Within r2SCAN, Sc4In4N (P4/mmm) is found to have a total magnetic moment per atom of 0.00 Bohr magnetons per atom.
Mg3Fe4Pd6ZnAl6 (P4/mmm) was studied in r2SCAN, where its total magnetic moment per atom equals 0.00 Bohr magnetons per atom.
ferroelectric LiTaO3 (R3c) was studied in HSE06, where its total magnetic moment per atom equals 0.00 Bohr magnetons per atom.
Within r2SCAN, Ni2RhCuN (P4/mmm) is found to have a total magnetic moment per atom of 0.07 Bohr magnetons per atom.
Within r2SCAN, Ba2Ru3O8 (C2/m) is found to have a total magnetic moment per atom of 0.00 Bohr magnetons per atom.
Within r²SCAN+rVV10, Si6Se (I-4m2) is found to have a total magnetic moment per atom of 0.00 Bohr magnetons per atom.
Within r²SCAN+U, CsTlNiF6 (Imma) is found to have a total magnetic moment per atom of 0.00 Bohr magnetons per atom.
Bi2NiS5 (R-3m) was studied in r²SCAN+rVV10, where its total magnetic moment per atom equals 0.00 Bohr magnetons per atom.
SrCuBr4 (I4/mcm) was studied in TASK, where its total magnetic moment per atom equals 0.17 Bohr magnetons per atom.
Within r2SCAN, CoGaGe2 (P2/c) is found to have a total magnetic moment per atom of 0.00 Bohr magnetons per atom.
CrFe2Ru (I4/mmm) was studied in PBEsol+SOC (remark: doubtful), where its total magnetic moment per atom equals 0.31 Bohr magnetons per atom.
Within LDA, Na2VS2F (C2/m) (at 16 GPa) is found to have a total magnetic moment per atom of 0.00 Bohr magnetons per atom.
Within PBEsol, Sr4GaSi3 (Pmm2) is found to have a total magnetic moment per atom of 0.00 Bohr magnetons per atom.
Within r2SCAN, MgRhF6 (P312) is found to have a total magnetic moment per atom of 0.00 Bohr magnetons per atom.
Ti3Te4 (C2/m) was studied in r²SCAN+rVV10, where its total magnetic moment per atom equals 0.05 Bohr magnetons per atom.
Within r2SCAN, V2MoMn (P4/mmm) is found to have a total magnetic moment per atom of 0.00 Bohr magnetons per atom.